When MgSr₂Se₃ (space group P-3m1) (on the lattice of Sr2MgS3) is calculated with TASK, the calculated minimum vertical band gap is 4.171 eV.
When RuDyAsO (space group P4/nmm) is calculated with DFT-r2SCAN, the high-energy cut-off of the phonon spectrum is 69 meV.